Calculated properties

Crystal & Symmetry & Functional & r2SCAN band gap without spin-orbit coupling [eV] & measured \\
\hline
LaYTe3 & Pnma & r²SCAN & 0.40 & - \\
ZnSn3P4O14 & P21/c, monoclinic & r²SCAN & 2.33 & - \\
LaCuMgTe3 (lanthanum copper magnesium telluride) & P21/m, monoclinic & r²SCAN & 0.67 & - \\
LiSrN & P42/mmc & r²SCAN & 0.63 & - \\
C15H14F2O3S & P-1, triclinic & r²SCAN & 4.09 & - \\
H2SeBr6 & C2/c, monoclinic & r²SCAN & 2.38 & - \\
BiV3O9 (bismuth vanadium oxide) & C2221, orthorhombic & r²SCAN & 2.87 & - \\
C10H16N2O8 & P-1 & r²SCAN & 3.28 & - \\
Ba3Lu2WO9 (barium lutetium tungsten oxide) & P-3m1, trigonal & r²SCAN & 2.64 & - \\
Ba5Sb2OS & P4/mmm, tetragonal & r²SCAN & 0.89 & - \\
Rb2ZnBiH & P21/m & r²SCAN & 1.42 & - \\
LaAcB2O6 & C2/c, monoclinic & r²SCAN & 5.13 & - \\
FrBiS2O8 & R-3, rhombohedral & r²SCAN & 5.00 & - \\
FeSeS & Pmn21 & r²SCAN & 1.00 & - \\
C18H26 & P-1 & r²SCAN & 2.91 & - \\
lithium barium phosphate & P31c, trigonal & r²SCAN & 5.24 & - \\
PbZrV2O8 (lead zirconium vanadium oxide) & P-3m1, trigonal & r²SCAN & 3.45 & - \\
Hg2NiF8 (mercury nickel fluoride) & C2/m, monoclinic & r²SCAN & 1.20 & - \\
VCsH2Br8 & P-1, triclinic & r²SCAN & 0.62 & - \\
SnAg2TeS2 & Cmc21, orthorhombic & r²SCAN & 0.55 & - \\
iron disilicide & Cmce, orthorhombic & r²SCAN & 0.95 & band gap = 0.85 eV (β, direct) \\
C6H7BrClN & P-1, triclinic & r²SCAN & 4.00 & - \\
RbReCl4 (rubidium rhenium chloride) & Cmcm, orthorhombic & r²SCAN & 1.14 & - \\
Ba3SrTa2O9 & P-3m1 & r²SCAN & 3.99 & - \\